DFT results

According to r²SCAN+U, tetragonal K2NiWO2(PO4)2 (space group P41212, tetragonal) has an average partial charge on potassium by Bader partitioning of 0.89 e, an average partial charge on nickel by Bader partitioning of 1.44 e, an average partial charge on tungsten by Bader partitioning of 3.21 e, an average partial charge on phosphorus by Bader partitioning of 3.88 e and an average partial charge on oxygen by Bader partitioning of -1.42 e. According to r²SCAN, Sr2CuGaO3S (space group P4/nmm) has an average partial charge on strontium by Bader partitioning of 1.57 e, an average partial charge on copper by Bader partitioning of 0.43 e, an average partial charge on gallium by Bader partitioning of 1.90 e, an average partial charge on oxygen by Bader partitioning of -1.43 e and an average partial charge on sulfur by Bader partitioning of -1.18 e.